DFT results

1. Lu2MgS4 thiospinel: r²SCAN+rVV10 unit cell volume (56 atoms) 1299 Å³
2. MgCoGe [P4/nmm]: PET-OMAD-S (machine-learned potential) volume of the conventional unit cell (6 atoms) 90.25 Å³